At the DFT (r2SCAN) level, Heusler Co2TiGe shows a Re ε_r at 633 nm wavelength of 25. At the DFT (r2SCAN) level, CsTl3(SeO3)2 (space group P-3) shows a basal-plane hole effective mass of 1.2 m₀ and a m_h* along c of 0.57 m₀. According to DFT (r2SCAN), Y3Ni2Zn4 (space group C2/m) has an occupation n_4d per Y atom of 2.5, an occupied Y 4d band centre relative to E_F of -2.11 eV, an occupation n_3d per Ni atom of 8.9, an occupied Ni 3d band centre relative to E_F of -1.72 eV, an occupation n_3d per Zn atom of 9.9 and an occupied Zn 3d band centre relative to E_F of -7.35 eV. At the HSE06+SOC level, KInTe2 (space group I4/mcm) shows an intrinsic Seebeck coefficient along the a axis at 900 K of -420 μV/K and a thermopower S (undoped, c direction, 900 K) of -583 μV/K. At the r²SCAN+U level, Na7U5Si4O24 (space group P-1) shows a hull distance of 0.0 meV per atom and a density of 5.52 g/cm3. At the MACE-MPA-0 (machine-learned potential) level, Mo3B4 (space group Immm) (remark: without LO-TO splitting) shows a highest-frequency Γ mode without LO–TO splitting of 731 1/cm. At the DFT (r2SCAN) level, Zn2Ge2P3Sb (space group C2) (on the lattice of Zn2Ge2P3As) shows a lowest optical phonon frequency at Γ (imaginary shown as negative) of 76.16 1/cm. According to r²SCAN+rVV10, Sr4BiAsO (space group I4mm) (at 300 K) has a frequency at 50% cumulative lattice thermal conductivity for 100 nm grains of 55 1/cm and a frequency at 90% cumulative lattice thermal conductivity for 100 nm grains of 295 1/cm. At the r²SCAN+SOC level, iron monoaluminide (FeAl) (space group R-3m) shows a MAE density of 0.30 MJ/m³, a MAE of 0.049 meV per magnetic atom, a magnetocrystalline anisotropy field μ₀H_A of 0.72 T, a magnetic hardness parameter of 0.59, an upper limit of the energy product of 211 kJ/m³ and a spin-only magnetisation of 1.03 T. At the PET-MAD-S 1.6+D3(BJ) (machine-learned potential) level, MgZn3Po4 (space group P-43m) shows a longitudinal wave velocity of the polycrystalline aggregate of 2.941 km/s, a speed of sound (shear waves, polycrystal) of 1.451 km/s and a Θ_D (elastic) of 152.3 K. According to hybrid DFT (HSE06), Ni2Fe3Cr(PO4)6 (space group R3) has a calculated E_gap of 1.0 eV. According to DFT (r2SCAN), RhRuF6 (space group P312) has a hull distance of 18 meV per atom, an atomization energy per atom of 3.95 eV per atom and a density of 5.69 g/cm3. At the r²SCAN with HSE06 band edges level, Nb on Ti's site in orthorhombic Y2TiO5 (space group Pnma) shows a zero-phonon line for hole capture in charge state 0 of 4.17 eV, a relaxation energy for hole capture in charge state 0 of 0.86 eV, a mean phonon energy ħω for hole capture at q = 0 of 79 meV, a lower-bound Huang-Rhys factor for capture of a hole by the defect with charge 0 of 10.8 and a photoluminescence peak energy for radiative recombination of a valence-band hole with the defect in charge state 0 of 3.32 eV. According to r²SCAN+rVV10, Eu4BiI5 (space group C2/m) has a Eu–Bi nearest-neighbor distance of 3.22 Å and a Eu–I nearest-neighbor distance of 3.23 Å. At the DFT (r2SCAN) level, Nb3B2 (space group P4/mbm) shows a total magnetic moment per atom of 0.0 μ_B/atom. At the DFT (r2SCAN) level, Sc6AsP2Se3 (space group C2/m) shows a mean Bader charge on scandium atoms of 1.66 e, a mean Bader charge on arsenic atoms of -1.79 e, a mean Bader charge on phosphorus atoms of -1.94 e and a mean Bader charge on selenium atoms of -1.43 e. According to r²SCAN+rVV10, AgIn5Se4S4 (space group P-42m) has an rms vibrational amplitude of sulfur in the c direction at 298 K of 0.121 Å and an rms displacement of S perpendicular to c at 298 K of 0.117 Å. According to hybrid DFT (HSE06), C3H6BiN9O (space group P21/c) has a calculated E_gap of 3.6 eV. According to r²SCAN+rVV10, Sr4P2Te (space group Fd-3m) (evaluated at temperature T = 300 K) has a median mean free path (MFP) of heat-conducting phonons of 29 nm, a median group speed of heat-conducting phonon modes of 1.8 km/s and a median phonon lifetime (heat-carrying modes) of 15 ps. According to DFT (r2SCAN), Zr2MnPd (space group P4/mmm) has a spectral extent of optical hyperbolicity of 0.00 eV and a mean ε2 over 800–2500 nm (interband only, no Drude term) of 33. According to DFT (r2SCAN), CaNp4O12 (space group C2/m) has a Np–O nearest-neighbor distance of 1.93 Å and a Ca–O nearest-neighbor distance of 2.43 Å. At the HSE06+SOC level, hole carriers in Ca3AsCl3 (space group Pm-3m) shows a thermopower S with 1e+18 carriers/cm³ at 900 K of 632 μV/K, a thermopower S with 1e+19 carriers/cm³ at 900 K of 434 μV/K, a thermopower S with 1e+20 carriers/cm³ at 900 K of 246 μV/K and a thermopower S with 1e+21 carriers/cm³ at 900 K of 112 μV/K. At the DFT (r2SCAN) level, Y12Cu6Bi (space group Im-3) shows a net spin moment with SOC of 1.31 μB per formula unit. At the r²SCAN+rVV10 level, a-SiZrON (30.6 at.% Si, 5.8 at.% Zr, 45.2 at.% O and 18.4 at.% N) (remark: a learned potential made the glass) shows a density of 3.00 g/cm3. At the DFT (r2SCAN) level, KTlRe2O8 (space group P1) shows a K_0 of 21 GPa. According to DFT (r2SCAN), Ti2NbSnN (space group Cmcm) has an occupation n_3d per Ti atom of 2.8, an occupied Ti 3d band centre relative to E_F of -2.26 eV, an occupation n_4d per Nb atom of 4.1, an occupied Nb 4d band centre relative to E_F of -2.57 eV, an occupation n_5s per Sn atom of 1.3 and an occupied Sn 5s band centre relative to E_F of -8.58 eV. According to MACE-MPA-0 (machine-learned potential), CaMgCu (space group Pbcm) has a G_Hill of 18.23 GPa, an aggregate Young's modulus Y (VRH) of 46.60 GPa, a Poisson's ratio (Voigt–Reuss–Hill average) of 0.278, a longitudinal wave velocity of the polycrystalline aggregate of 4.438 km/s, a speed of sound (shear waves, polycrystal) of 2.461 km/s and a Θ_D (elastic) of 284.8 K. According to hybrid DFT (HSE06), C6H10CoO6 (space group C2/c) has a calculated E_gap of 3.6 eV. At the r²SCAN+rVV10 and r²SCAN level, half-Heusler ThRhSb shows a Raman shift of the strongest line of 121 1/cm, a strongest Raman peak area as % of total spectral area of 91, a Raman efficiency (strongest line) of 30000 ×10⁻⁹ per cm per sr, a Raman scattering efficiency integrated over the whole spectrum of 33000 ×10⁻⁹ per cm per sr and an average electronic permittivity ε_el of 17.98. According to r²SCAN+rVV10, the neutral Cd vacancy in MgCdTe2 (space group P-4m2) (Cd-rich chemical potentials) has an E_form of 3.3 eV. According to r²SCAN+rVV10 with HSE06 band edges, interstitial H in BaYCuTe3 (space group Cmcm) has a (0/+) thermodynamic transition level above the valence band edge of 0.66 eV, a (0/+) thermodynamic transition level below the conduction band edge of 0.50 eV, a (−/0) thermodynamic transition level above the valence band edge of 0.68 eV and a (−/0) thermodynamic transition level below the conduction band edge of 0.48 eV. At the Boltzmann equation in PET-MAD, on a structure that the potential relaxed and DFT didn't level, dititanium carbide (Ti2C) (space group Fd-3m) (temperature: 300) shows an avg. phonon linewidth/frequency (300 K, BTE, ML potential) of 0.55 %, an off-diagonal fraction κ_OD/κ_L at 300 K (phonon Boltzmann transport, MLFF) of 2.79 %, a fraction of the scattering of heat-carrying phonons arising from four-phonon (4ph) processes at 300 K in a Boltzmann transport calculation with a machine learning interatomic potential (MLIP) of 1.8 % and a phonon mean free path at 50% cumulative lattice thermal conductivity at 300 K (BTE, machine-learning potential) of 80.1 nm.